At the HSE06 level, NaScPuBr₆ (space group P-31c, no. 163) shows a calculated minimum direct energy gap of 0.96 eV. According to HSE06, Li4(OH)3Cl (space group P21/m) has a calculated minimum direct energy gap of 6.51 eV and a calculated band gap in the presence of spin-orbit coupling of 6.51 eV. According to HSE06, Cs3Au3Bi2 (space group Cmce) has a calculated minimum direct energy gap of 1.65 eV and a calculated band gap in the presence of spin-orbit coupling of 1.54 eV. At the HSE06 level, Cu₂MgTiO₄ (space group C2/m, no. 12) shows a calculated minimum direct energy gap of 2.27 eV, a ρ of 4.80 g/cm^3 and a formation energy with respect to competing phases of 16 meV per atom.